Calculated properties

Formula & Symmetry & Case & Method & Remark & Result \\
\hline
orthorhombic CoSbTe & Pmn21, No. 31 & - & WC & - & density of states within about 0.2 eV of the Fermi level 0.353 states/eV per atom \\
hexagonal intermetallic ScMg2Ga6 & P6/mmm, No. 191 & - & r2SCAN meta-GGA & - & electrons per atom (filled shells, Sc 3d) 2.0; band centre from the Fermi level (filled shells, Sc 3d) -1.88 eV; electrons per atom (filled shells, Ga 4s) 1.1; band centre from the Fermi level (filled shells, Ga 4s) -6.78 eV; electrons per atom (filled shells, Ga 4p) 2.4; band centre from the Fermi level (filled shells, Ga 4p) -3.81 eV \\
Sc5Cu2 & C2/c & - & r2SCAN meta-GGA & - & formation energy -0.13 eV per atom \\
tetragonal intermetallic Ti3CrCo2 & P4/mmm, No. 123 & - & r2SCAN meta-GGA & - & resistivity times mean free path along worst axis 18.0 ×10⁻¹⁶ Ω m²; spin polarisation of current 31 % \\
tetragonal Cu3VO4 (copper vanadium oxide) & I-42m, No. 121 & - & r2SCAN meta-GGA & - & formation energy -1.35 eV per atom \\
triclinic intermetallic CaLaRh2Sn4 & P-1, No. 2 & - & r2SCAN meta-GGA & - & volume 23.1 Å³ per atom \\
HgZn4S2Te3 & R3m & neutral Te-on-Hg antisite, 40-atom cell & HSE06 hybrid DFT & - & calculated widest gap near the Fermi level 0.592 eV; calculated gap between filled and empty levels 0.592 eV; net spin moment of the cell 2 μB; largest spin moment on one atom 0.578 μB \\
amorphous NbO (atomic ratio Nb:O = 28.6:71.4) & - & Ag dopant on a Nb site (Ag_Nb) & HSE06 hybrid DFT & this method missed its lab check; a learned potential made the glass & standard deviation over sites of the vertical level above valence band (charge 0 to -1) 0.16 eV; standard deviation over sites of the vertical level above valence band (charge -1 to 0) 0.16 eV; standard deviation over sites of the vertical level above valence band (charge -1 to -2) 0.48 eV; standard deviation over sites of the vertical level above valence band (charge -3 to -2) 0.10 eV; standard deviation over sites of the vertical level above valence band (charge -3 to -4) 0.10 eV; standard deviation over sites of the vertical level above valence band (charge -4 to -3) 0.20 eV \\